First-principles data

| crystal | space group | theory | remark | result |
|---|---|---|---|---|
| copper scandium aluminum chloride (Cu2ScAlCl8) | C2, monoclinic | DFT (r2SCAN) | - | density 2.579 g/cm³; mean distance to the nearest neighbour 2.234 Å; lattice constant a 7.785 Å; lattice constant b 10.23 Å; lattice constant c 7.804 Å; β of the conventional cell 90.16 ° |
| melt-quenched amorphous yttrium aluminum zirconium hafnium oxynitride (Al/(Y+Al+Zr+Hf) = 0.11, Zr/(Y+Al+Zr+Hf) = 0.1, Hf/(Y+Al+Zr+Hf) = 0.09, N/(N+O) = 0.12) | - | r²SCAN+rVV10 | a learned potential made the glass | density 5.398 g/cm³; Young's modulus 115 GPa; mean coordination of the cations 5.86; mean bond length 2.226 Å; formation energy -3.46 eV/atom |
| CuZn7Be7InS16 | R3m | DFT (r2SCAN) | - | density 3.59 g/cm³; energy above competing phases 68 meV/atom; cohesive energy 3.80 eV/atom |
| Bi8PdO8Br12 | C2/m | r²SCAN+rVV10 | - | density 7.41 g/cm³; energy above competing phases 43 meV/atom; cohesive energy 3.33 eV/atom |
| TiAs2O6H2 | P-3 | rVV10 | - | density 3.694 g/cm³; mean distance to the nearest neighbour 1.669 Å; lattice constant a 5.211 Å; lattice constant c 5.652 Å; mean distance from the H site to its first shell of neighbours 1.517 Å |
| melt-quenched amorphous silicon magnesium oxynitride (Mg/(Si+Mg) = 0.22, N/(N+O) = 0.78) | - | r²SCAN+rVV10 | a learned potential made the glass | density 2.96 g/cm³ |
| Nb5Ga3 | I4/mcm | DFT (r2SCAN) | - | density 8.32 g/cm³; energy above competing phases 10 meV/atom; cohesive energy 5.50 eV/atom; states at Fermi level 0.52 per eV per atom |
| eta-Ti4Cu2O | - | DFT (r2SCAN) | - | density 6.02 g/cm³; energy above competing phases -37 meV/atom; cohesive energy 5.17 eV/atom; states at Fermi level 0.57 per eV per atom |
| indium niobium telluride (InNbTe3) | P3, trigonal | r²SCAN+rVV10 | - | density 6.27 g/cm³; energy above competing phases 11 meV/atom; cohesive energy 3.88 eV/atom; states at Fermi level 0.26 per eV per atom |
| thorium zirconium oxide (Th2ZrO6) | P-3m1, trigonal | DFT (r2SCAN) | - | density 8.94 g/cm³; energy above competing phases 80 meV/atom; cohesive energy 7.81 eV/atom |
| iron indium silicide (FeIn4Si5) | P63/mmc, hexagonal | DFT (r2SCAN) | - | density 5.51 g/cm³; energy above competing phases 242 meV/atom; cohesive energy 3.60 eV/atom; states at Fermi level 0.35 per eV per atom |
| CuAuGeSe3 | Cc | r²SCAN+rVV10 | - | density 6.86 g/cm³; energy above competing phases 93 meV/atom; cohesive energy 3.50 eV/atom |
| barium copper oxide (BaCu3O4) | Cmmm, orthorhombic | DFT (r2SCAN) | - | density 5.44 g/cm³; energy above competing phases 12 meV/atom; cohesive energy 4.43 eV/atom |
| Ti3Ru2Ir3Si2O20 | Cmmm, orthorhombic | r²SCAN+U | - | density 7.23 g/cm³; energy above competing phases 60 meV/atom; states at Fermi level 0.14 per eV per atom |
| molybdenum arsenide (Mo3As5) | C2/m, monoclinic | r²SCAN+rVV10 | - | density 8.07 g/cm³; energy above competing phases 8 meV/atom; cohesive energy 4.47 eV/atom; states at Fermi level 0.31 per eV per atom |
| Ti2MnFe | P4/mmm | DFT (r2SCAN) | - | density 6.20 g/cm³ |